Task: estimate the r2SCAN result for Na2Zn(PO4)(OH) (space group P21/c).
Answer: energy above hull 0.0 meV/atom, cohesive energy 4.44 eV/atom and density 3.16 g/cm³

Q: What does HSE06+SOC give for the AlN/AlxGa1−xN (x = 0.75) heterojunction, pseudomorphic on AlN(0001)?
A: The electron barrier from the first layer into the second is -0.467 eV, the computed first layer's gap is 5.636 eV and the computed second layer's gap is 5.042 eV.

Task: estimate the r2SCAN result for La2PdPt6B (space group R-3m).
Answer: colour CIELAB (L*) 78, colour CIELAB (a*) -1, colour CIELAB (b*) 7 and colour CIELAB (C*) 7

Task: estimate the r2SCAN+rVV10 result for K3Sm3HfS8 (space group R-3m).
Answer: mean Bader basin volume (K) 21.3 Å³, mean Bader basin volume (Sm) 17.8 Å³, mean Bader basin volume (Hf) 12.5 Å³ and mean Bader basin volume (S) 33.5 Å³

Task: estimate the DSH result for Rb3NaAu2Sb2 (space group Pm).
Answer: computed smallest direct gap 1.679 eV

Q: What does r2SCAN+U+rVV10 give for magnesium vanadium bromide (MgV2Br6) (space group C2/m)?
A: The mean electron mass is 2.90 m_e.

Task: estimate the r2SCAN result for LaTiSi3 (space group P63/mmc).
Answer: mean Bader basin volume (La) 20.7 Å³, mean Bader basin volume (Ti) 11.2 Å³ and mean Bader basin volume (Si) 21.6 Å³

Q: What does r2SCAN+SOC give for CsInP2Se7 (space group C2)?
A: The valence spin splitting is 25 meV, the valence spin splitting coefficient α is 0.14 eV Å and the conduction spin splitting is 29 meV.

Q: What does r2SCAN give for ordered NiGa0.25Al0.75 (space group R3)?
A: The nearest neighbours (Ni–Al) is 2.39 Å and the nearest neighbours (Ni–Ga) is 2.39 Å.

Q: What does r2SCAN give for tin lead silicide (SnPbSi) (space group Imm2) (on the lattice of SnGeSi)?
A: The density of states within about 0.2 eV of the Fermi level is 0.144 states/eV per atom.

Q: What does r2SCAN give for ordered Rb0.5K0.5AsO3 (space group C2/c)?
A: The nearest neighbours (As–O) is 1.63 Å, the nearest neighbours (K–O) is 2.79 Å and the nearest neighbours (Rb–O) is 2.89 Å.

Q: What does r2SCAN shifted to the HSE06 gap give for RbAgSO4 (space group P31c)?
A: The refractive index at long wavelengths is 1.60, the electronic permittivity is 2.56, the refractive index at 589 nm is 1.61, the birefringence at long wavelengths is 0.010, the birefringence at 589 nm is 0.011 and the Abbe number is 62.